First-principles data

DFT (r2SCAN) run on CaLa2YRh [P4/mmm, #123] finished: energy above the hull (EAH) = 86 meV per atom, E_coh = 4.21 eV/atom, DOS at E_F = 1.34 per eV per atom, band-structure Sommerfeld coefficient γ_band = 15.80 mJ/(mol K²), ρ = 4.72 g/cm^3
PBEsol+DMFT at 600 K with a fixed double counting run on Sc6Co2Ge [Immm, #71] finished: share of the density of states projected onto magnetic ions at the poorer gap edge in dynamical mean-field theory (0 if there is no gap or a wide band sets it) = 0.00 %, electronic heat capacity coefficient by DMFT = 10.89 mJ/(mol K²)